DFT results

RbLiWO4 (P63); AM05; conduction-band effective mass: 0.62 m_e
NaAg3Br3I (P4/mmm); DFT (PBEsol); conduction-band effective mass: 0.19 m_e
NaLiMgZrSe4 (P2/m), ε = -1.5% along [100], all other strain components zero; SCAN; conduction-band effective mass: 0.48 m_e
Ba2CaTc2N6 (C2/m); DFT (r2SCAN); conduction-band effective mass: 1.30 m_e
Cs3DyEr2Te6 (C2/m); r2SCAN+rVV10; conduction-band effective mass: 0.44 m_e
RaCeAs2 (R-3m); r2SCAN+rVV10; conduction-band effective mass: 30.00 m_e
Na3B3O4(OH)4 (Cc); DFT (r2SCAN); conduction-band effective mass: 0.56 m_e
C3HClTe3 (P21/c); DFT (LDA); conduction-band effective mass: 1.23 m_e
ZnSb2O6 (P-31m); DFT (PBEsol); conduction-band effective mass: 0.22 m_e
NbSe2Br2 (C2/m), free-standing 2D crystal, 1L; HSE06+D3; conduction-band effective mass: 0.89 m_e
Ga2Se2Te (I41md), under biaxial strain of +1.5% in the (001) plane, other dimensions fixed; SOGGA; conduction-band effective mass: 0.36 m_e
AgBi2CuO2S2 (P-4m2); DFT (r2SCAN); conduction-band effective mass: 0.31 m_e
RbLiU2S5 (I4/mcm); DFT (r2SCAN); conduction-band effective mass: 9.30 m_e
C6H16Cl2N2 (P21/c); r2SCAN+rVV10; conduction-band effective mass: 1.40 m_e
Rb3La3NpS8 (R-3m); r2SCAN+rVV10; conduction-band effective mass: 5.40 m_e
Ba2YInAg2S2Se4 (C2/m), uniaxially strained by -0.75% along [100]; DFT (r2SCAN); conduction-band effective mass: 0.25 m_e
ZnP2N4 (R-3); DFT (r2SCAN); conduction-band effective mass: 1.70 m_e
LuBiV2O8 (I-4m2); DFT (r2SCAN); conduction-band effective mass: 1.70 m_e
ScUS3 (Cmcm); DFT (r2SCAN); conduction-band effective mass: 2.30 m_e
Na3SmY2S6 (C2/m); DFT (r2SCAN); conduction-band effective mass: 0.57 m_e
Sc(HPO4)(H2PO4)·H2O (P21/c); DFT (r2SCAN); conduction-band effective mass: 10.00 m_e
SeS (C2); r2SCAN+rVV10; conduction-band effective mass: 0.72 m_e
PbBi2F8 (C2/m); DFT (r2SCAN); conduction-band effective mass: 1.40 m_e
SrPbHf2O6 (Cm); MGGAC; conduction-band effective mass: 0.61 m_e
C9H17CoN6 (P-1); r2SCAN+rVV10; conduction-band effective mass: 13.00 m_e
Na2SiSe3 (Cmc21); DFT (PBEsol); conduction-band effective mass: 0.28 m_e
Ga4Al2P3As3 (P-4m2); DFT (r2SCAN); conduction-band effective mass: 0.31 m_e
ordered BeHg0.5Zn1.5S3 (C2); DFT (LDA); conduction-band effective mass: 0.21 m_e
NaLuRuH6 (F-43m); PBEsol+SOC; conduction-band effective mass: 0.63 m_e
Mg2GaVO6 (R3); WC; conduction-band effective mass: 1.16 m_e
Sn3O4 (P21/c), -1.5% uniaxial strain along [001]; AK13; conduction-band effective mass: 0.61 m_e
ordered Ta0.25Nb0.75CoGe (P-43m); DFT (LDA); conduction-band effective mass: 0.23 m_e